Calculated properties

At the AMSET without the carriers' screening of phonons (r2SCAN's bands fitted to HSE06's, with spin-orbit coupling) level, ordered Mg$_{0.5}$Cd$_{0.5}$SnP$_{2}$ [I-4] (temperature: 600, bands: hse06, carriers: electrons, doping: 19) shows a Seebeck coefficient calculated with AMSET at 600 K and an electron concentration of 10¹⁹ cm⁻³ of -152 μV K⁻¹, a maximum n-type power factor at 600 K (AMSET) of 8.1 μW/(cm K²), a (S²σ)_max along the best-performing axis (n-type, T = 600 K, AMSET) of 8.8 μW/(cm K²), a best-to-worst-axis S²σ ratio at 600 K from AMSET, at the electron concentration that maximizes the best-axis S²σ of 1.3 and a ZT at optimal n-type doping (T = 600 K, assumed κ$_{L}$) of 0.38.